{"formula": "ordered Cd0.5Mg0.5S0.5Se0.5", "sg": "P3m1", "xc": "MACE-MPA-0 (machine-learned potential)", "unit cell volume [Å³]": 213.7, "number of atoms in the cell": 8, "volume per atom [Å³]": 26.71}
{"formula": "LaY2Co4Sn2", "sg": "C2/m", "xc": "DFT-PBEsol", "unit cell volume (18 atoms) [Å³]": 344.7}
{"formula": "zinc-blende MgS", "xc": "r2SCAN+rVV10", "unit cell volume [Å³]": 180.1, "number of atoms in the cell": 8}
{"formula": "CaSc2O4", "sg": "Cmcm", "xc": "DFT-r2SCAN", "unit cell volume [Å³]": 331.0, "number of formula units Z": 4, "volume per atom [Å³]": 11.82}
{"formula": "Cu2ZnGeSe2S2", "sg": "C2", "xc": "DFT-r2SCAN", "unit cell volume [Å³]": 321.3, "number of formula units Z": 2}
{"formula": "CoCu3", "sg": "P4/mmm", "xc": "DFT (LDA)", "unit cell volume (4 atoms) [Å³]": 42.91, "volume per atom [Å³]": 10.73}
{"formula": "CuAu2Zn", "sg": "P4mm", "xc": "DFT-PBEsol", "unit cell volume [Å³]": 59.06, "number of atoms in the cell": 4}
{"formula": "YAlI2Br4", "sg": "P-1", "xc": "r2SCAN+D4", "unit cell volume [Å³]": 607.5, "number of formula units Z": 2}
{"formula": "SrCaS2O8", "sg": "R-3", "xc": "r2SCAN+D4", "unit cell volume (hexagonal axes, 36 atoms) [Å³]": 456.5, "volume per atom [Å³]": 12.68}
{"formula": "Nb9Fe2Ru", "sg": "C2/m", "xc": "BEEF-vdW", "unit cell volume [Å³]": 394.7, "number of atoms in the cell": 24, "volume per atom [Å³]": 16.44}
{"formula": "Hf2RuRh", "sg": "P4/mmm", "xc": "PET-OMat-S (machine-learned potential)", "unit cell volume [Å³]": 68.85, "number of formula units Z": 1, "volume per atom [Å³]": 17.21}
{"formula": "TaHf2N3", "sg": "Cm", "xc": "MACE-MPA-0 (machine-learned potential)", "unit cell volume (12 atoms) [Å³]": 138.0, "volume per atom [Å³]": 11.50}
{"formula": "Ca6ZnGa", "sg": "I4/mmm", "xc": "DFT-PBEsol", "unit cell volume (Z = 2) [Å³]": 508.3}
{"formula": "Y3RuIn3Ge2", "sg": "P-62m", "xc": "PET-OMAD-S (machine-learned potential)", "unit cell volume [Å³]": 193.1, "number of atoms in the cell": 9}
{"formula": "CdTeO3", "sg": "Pnma", "xc": "DFT-PBE", "unit cell volume [Å³]": 298.0, "number of formula units Z": 4}
{"formula": "CuAu2TaTe4", "sg": "P-42m", "xc": "r2SCAN+rVV10", "unit cell volume (Z = 1) [Å³]": 227.1}
{"formula": "olivine-type Ca2SiSe4", "xc": "DFT-r2SCAN", "unit cell volume (28 atoms) [Å³]": 793.5, "volume per atom [Å³]": 28.34}
{"formula": "Ca2SnPtO6", "sg": "C2/m", "xc": "DFT-r2SCAN", "unit cell volume (20 atoms) [Å³]": 238.0, "volume per atom [Å³]": 11.90}
{"formula": "LaInSe3", "sg": "Cmcm", "xc": "r2SCAN+rVV10", "unit cell volume (20 atoms) [Å³]": 515.6}
{"formula": "PdPtNi2GeSi", "sg": "P4mm", "xc": "DFT-r2SCAN", "unit cell volume (Z = 1) [Å³]": 78.30}
{"formula": "B2 SrCd", "xc": "DFT-r2SCAN", "remark": "doubtful", "unit cell volume [Å³]": 66.00, "number of formula units Z": 1}
{"formula": "Na2ZnGe3", "sg": "Cm", "xc": "r2SCAN+rVV10", "unit cell volume (12 atoms) [Å³]": 237.8}
{"formula": "Ba2PdWO6", "sg": "Fm-3m", "xc": "DFT-r2SCAN", "unit cell volume (Z = 4) [Å³]": 563.4, "volume per atom [Å³]": 14.08}
{"formula": "ordered HgSn0.5Ge0.5As1.5P0.5", "sg": "P1", "xc": "DFT-HSE06", "unit cell volume (8 atoms) [Å³]": 208.7}